DFT (PBEsol) run on Al2PSb (P-4m2, #115), under uniaxial strain of +0.75% in the [001] direction finished: mean transverse strain = -0.246 %
HSE06+D3 run on chalcopyrite ZnGeP2 finished: magnetic moment = 0.00 μB per atom
PBEsol+DMFT at 1200 K with a fixed double counting, paramagnetic run on YMnCo4 (F-43m, #216), double counting: fixed, kelvin: 1200 finished: paramagnet's gap by DMFT = 0.0 eV, paramagnet's largest lasting local moment along one axis by DMFT = 3.7 μB, largest instantaneous local moment along one axis by DMFT = 3.84 μB
PET-OMat-S (machine-learned potential) run on In4Ga2SbAs5 (C2) finished: shear modulus (Hill average) = 26.71 GPa, Young's modulus (Hill average) = 67.76 GPa
r2SCAN+rVV10 run on K5NaP2 (P3m1, #156) finished: volume = 32.7 Å³ per atom
r2SCAN meta-GGA run on CuPdO2 (Pmmm) finished: density = 7.19 g/cm³, energy above competing phases = 45 meV/atom, cohesive energy = 4.08 eV/atom, states at Fermi level = 0.28 per eV per atom
DFT (PBE) run on Mg2HfGeO6 (R3, #146), (0001) biaxial strain, ε = +1.5% finished: energy relative to the unstrained cell = 5.449 meV/atom, mean in-plane stress, positive in tension = 5.444 GPa
PBE, for the best-conducting or the mean polarisation run on BaPtGa (Pnma, #62), wavelength: 633, thickness: 10 finished: energy of the lowest plasmon for the best-conducting or the mean polarisation = 10.74 eV
r2SCAN+rVV10 run on MoBr2Cl (Pmmn, #59) finished: magnetic moment = 0.00 μB per atom
r2SCAN meta-GGA run on LiSrN (P42/mmc) finished: quadrupole resonance frequency of ⁷Li = 0.370 MHz, quadrupole coupling of ⁷Li = 0.740 MHz
DFT (PBE) run on NpRh2As2 (P4/nmm, #129) finished: formation energy = -0.58 eV per atom
r2SCAN meta-GGA run on TeO3 (R-3c, #167) finished: density-of-states mass of the electrons = 0.575 mₑ, electron mass in the lightest direction = 0.458 mₑ, electron mass in the heaviest direction = 0.681 mₑ, electrons' distance to the next band at their edge = 5.00 eV, density-of-states mass of the holes = 9.329 mₑ, hole mass in the lightest direction = 2.575 mₑ